Computed values

tetragonal Sc5Ni4Rh [P4/mmm, no. 123] | r2SCAN | unit cell volume (10 atoms) 157.8 Å³ | volume per atom 15.78 Å³
rhombohedral Zr3N2 [R-3c, no. 167] | GAM | cell volume V (hexagonal axes, 30 atoms) 440.6 Å³ | volume per atom 14.69 Å³
CsLiS [P4/nmm] | r2SCAN | cell volume (6 atoms) 156.6 Å³
tetragonal HfNb2Mo5 [I4/mmm, no. 139] | PBEsol | unit cell volume (16 atoms) 260.8 Å³
MgZnS2 [Pna21] | r2SCAN | unit cell volume 337.9 Å³ | number of formula units Z 4
monoclinic Cd3Zn2Te5 [Cm, no. 8] | r2SCAN | volume of the conventional unit cell 648.1 Å³ | number of formula units Z 2
tetragonal Mn5Ga2Ge [I-4m2, no. 119] | r2SCAN (remark: not the ground state) | unit-cell volume (16 atoms) 223.9 Å³
stannite Cu2HgSiTe4 [I-42m] | r2SCAN | unit cell volume (16 atoms) 448.3 Å³ | volume per atom 28.02 Å³
tetragonal PtPdCu6 [P4/mmm, no. 123] | r²SCAN+rVV10 | unit cell volume 98.31 Å³ | number of atoms in the cell 8
UNTe [P4/nmm] | r2SCAN | volume of the conventional unit cell (6 atoms) 131.3 Å³
monoclinic Ta2VCrCo2 [C2/m, no. 12] | optPBE-vdW | cell volume V 162.9 Å³ | number of formula units Z 2 | volume per atom 13.57 Å³
orthorhombic CrO3 [Ama2, no. 40] | r²SCAN+U | unit cell volume 235.7 Å³ | number of formula units Z 4 | volume per atom 14.73 Å³
hexagonal TaS [P63/mmc, no. 194] | vdW-DF2 | cell volume V 67.17 Å³ | number of atoms in the cell 4
tetragonal Ge2SiN4 [I-42d, no. 122] | PET-MAD-S 1.6 (machine-learned potential) | unit-cell volume 297.5 Å³ | number of formula units Z 4 | volume per atom 10.62 Å³
orthorhombic Y2SSe2 [Immm, no. 71] | HSE06 | unit cell volume (Z = 2) 278.2 Å³ | volume per atom 27.82 Å³
monoclinic C8H4As2 [P21/c, no. 14] | rVV10 | volume of the conventional unit cell 412.8 Å³ | number of atoms in the cell 28
tetragonal PdPt2Cu [P4/mmm, no. 123] | r²SCAN+SOC | unit cell volume (4 atoms) 57.23 Å³
Fe7Pd9 [I4/mmm] | MEAM (force field) (remark: not the ground state; doubtful: it relaxed to a cell whose proportions differ from the given one's by over 8%) | unit cell volume 441.9 Å³ | number of formula units Z 2 | volume per atom 13.81 Å³
monoclinic GaBrI2 [C2/m, no. 12] | PET-OMAD-S+D3(BJ) (machine-learned potential) | volume of the conventional unit cell 568.5 Å³ | number of formula units Z 4 | volume per atom 35.53 Å³
monoclinic AuSnSbTe3 [P21/m, no. 11] | r²SCAN+rVV10 | cell volume 358.1 Å³ | number of formula units Z 2
tetragonal NiIr2Zn [P4/mmm, no. 123] | r2SCAN | unit cell volume 52.76 Å³ | number of formula units Z 1 | volume per atom 13.19 Å³
1T-VSe2 | rVV10 | unit cell volume 62.42 Å³ | number of atoms in the cell 3
trigonal TiSn2NbS8 [P3m1, no. 156] | optB88-vdW | cell volume 259.6 Å³ | number of formula units Z 1
rhombohedral Rb2Au3 [R-3m, no. 166] | r2SCAN | unit cell volume (hexagonal axes, Z = 3) 443.6 Å³ | volume per atom 29.57 Å³